r2SCAN+rVV10 predicts that K3Pt2S4 (Cmcm) has a 3p orbital population per K atom (occupied states) of 6.0, a centre of gravity of the occupied K 3p states with respect to the Fermi energy of -13.80 eV, a 5d orbital population per Pt atom (occupied states) of 8.5, a centre of gravity of the occupied Pt 5d states with respect to the Fermi energy of -2.95 eV, a 3p orbital population per S atom (occupied states) of 4.8 and a centre of gravity of the occupied S 3p states with respect to the Fermi energy of -2.90 eV.